Computed values

| Formula | Symmetry | Functional | Result |
|---|---|---|---|
| Na2UNpO6 | P21/c | r²SCAN+U | mean Bader basin volume V_Bader of Na 8.6 Å³; mean Bader basin volume V_Bader of U 15.6 Å³; mean Bader basin volume V_Bader of Np 15.3 Å³; mean Bader basin volume V_Bader of O 15.4 Å³ |
| Ba₃CaTe₈Y₃ | R-3m, no. 166 | r²SCAN+rVV10 | mean Bader basin volume V_Bader of Ba 29.2 Å³; mean Bader basin volume V_Bader of Ca 14.9 Å³; mean Bader basin volume V_Bader of Y 16.9 Å³; mean Bader basin volume V_Bader of Te 49.6 Å³ |
| Cl₆Hg₃PaS₂ | C2/m, no. 12 | r²SCAN+rVV10 | mean Bader basin volume V_Bader of Hg 24.8 Å³; mean Bader basin volume V_Bader of Pa 19.1 Å³; mean Bader basin volume V_Bader of S 25.4 Å³; mean Bader basin volume V_Bader of Cl 30.5 Å³ |
| Hf3Pd2Si4 | C2/m | r2SCAN | mean Bader basin volume V_Bader of Hf 14.0 Å³; mean Bader basin volume V_Bader of Pd 19.1 Å³; mean Bader basin volume V_Bader of Si 16.4 Å³ |
| Lu(CO₃)(OH) | P2₁2₁2₁, no. 19 | r2SCAN | mean Bader basin volume V_Bader of Lu 11.6 Å³; mean Bader basin volume V_Bader of H 2.4 Å³; mean Bader basin volume V_Bader of C 2.8 Å³; mean Bader basin volume V_Bader of O 13.2 Å³ |
| Ni₃S₃Zr | R-3, no. 148 | r2SCAN | mean Bader basin volume V_Bader of Ni 11.3 Å³; mean Bader basin volume V_Bader of Zr 12.8 Å³; mean Bader basin volume V_Bader of S 19.1 Å³ |
| La₃Rh₂Y₂ | C2/m, no. 12 | r2SCAN | mean Bader basin volume V_Bader of La 29.1 Å³; mean Bader basin volume V_Bader of Y 23.8 Å³; mean Bader basin volume V_Bader of Rh 34.2 Å³ |
| Cu₄PtY₅ | P4/mmm, no. 123 | r2SCAN | mean Bader basin volume V_Bader of Y 16.2 Å³; mean Bader basin volume V_Bader of Pt 28.7 Å³; mean Bader basin volume V_Bader of Cu 24.7 Å³ |
| TaNb14Ge | P4/mmm | r2SCAN | mean Bader basin volume V_Bader of Ta 18.8 Å³; mean Bader basin volume V_Bader of Nb 17.6 Å³; mean Bader basin volume V_Bader of Ge 20.7 Å³ |
| Au₄BaZn₆ | P-6m2, no. 187 | r2SCAN | mean Bader basin volume V_Bader of Ba 24.7 Å³; mean Bader basin volume V_Bader of Au 23.8 Å³; mean Bader basin volume V_Bader of Zn 14.3 Å³ |
| NbNi₉Si₂ | P4/mmm, no. 123 | r2SCAN | mean Bader basin volume V_Bader of Nb 11.8 Å³; mean Bader basin volume V_Bader of Ni 10.8 Å³; mean Bader basin volume V_Bader of Si 11.2 Å³ |
| C24H12Cl4FeO10S8 | C2/m | r²SCAN+rVV10 | mean Bader basin volume V_Bader of Fe 8.3 Å³; mean Bader basin volume V_Bader of H 3.7 Å³; mean Bader basin volume V_Bader of C 9.3 Å³; mean Bader basin volume V_Bader of O 15.6 Å³; mean Bader basin volume V_Bader of S 24.1 Å³; mean Bader basin volume V_Bader of Cl 29.5 Å³ |